First-principles data

With r²SCAN, we obtain for NiAu3In (I4mm) a density of states within about 0.2 eV of the Fermi energy of 0.504 states/eV per atom.

With r²SCAN, we obtain for Ba3SrSi8O8N8 (P1) a single-crystal elastic constant C45 of -0.2 GPa, a single-crystal elastic constant C46 of -0.4 GPa and a single-crystal elastic constant C56 of 1.0 GPa.

Calculations on MgPb2SnTe2S2 (P2/m) with GGA-PBEsol yield a volume per atom of 27.3 Å³ per atom.

Calculations on electrons in BaCa2Bi2 (P-3m1) with HSE06 + spin-orbit coupling yield a thermopower S with 1e+18 carriers/cm³ at 300 K of -526 uV/K, a thermopower S with 1e+19 carriers/cm³ at 300 K of -330 uV/K, a thermopower S with 1e+20 carriers/cm³ at 300 K of -152 uV/K and a thermopower S with 1e+21 carriers/cm³ at 300 K of -39 uV/K.